Simulation summary

Crystal; Symmetry; Functional; Result
TiIrP; P-62m, hexagonal; PET-OMat-S (machine-learned potential); "volume of the unit cell 127.4 Å³; number of atoms in the cell 9"
Ta2Ir3B5; Imm2, orthorhombic; r2SCAN; "volume of the unit cell 219.2 Å³; number of atoms in the cell 20; volume per atom 10.96 Å³"
Zn2FeTi2Sb(PO4)6; P1, triclinic; r2SCAN+U; "volume of the unit cell (36 atoms) 444.6 Å³; volume per atom 12.35 Å³"
Be2SiO4; I-42d; r2SCAN; "volume of the unit cell (28 atoms) 226.8 Å³; volume per atom 8.100 Å³"